Simulation summary

Formula  Symmetry  Theory  Result
ZrPtAl  P-62m  r2SCAN  vibrational entropy (50 K) 10.2 J/(mol K); vibrational entropy (100 K) 33.3 J/(mol K); vibrational entropy (200 K) 72.0 J/(mol K); vibrational entropy (298 K) 98.7 J/(mol K); vibrational entropy (600 K) 149.1 J/(mol K); vibrational entropy (1000 K) 186.9 J/(mol K)
ZnSnAsP  I212121  r2SCAN  vibrational entropy (50 K) 16.0 J/(mol K); vibrational entropy (100 K) 45.2 J/(mol K); vibrational entropy (200 K) 95.2 J/(mol K); vibrational entropy (298 K) 130.4 J/(mol K); vibrational entropy (600 K) 197.2 J/(mol K); vibrational entropy (1000 K) 247.2 J/(mol K)
LaFeCN  P4/nmm  r2SCAN  energy above hull 213 meV/atom; cohesive energy 5.80 eV/atom; states at Fermi level 0.24 per eV per atom; unenhanced Sommerfeld coefficient 2.24 mJ/(mol K²); density 7.22 g/cm³
Ti2O(PO4)2  C2/m  r2SCAN  vibrational entropy (50 K) 8 J/(mol K); vibrational entropy (100 K) 38 J/(mol K); vibrational entropy (200 K) 116 J/(mol K); vibrational entropy (298 K) 190 J/(mol K); vibrational entropy (600 K) 363 J/(mol K); vibrational entropy (1000 K) 514 J/(mol K)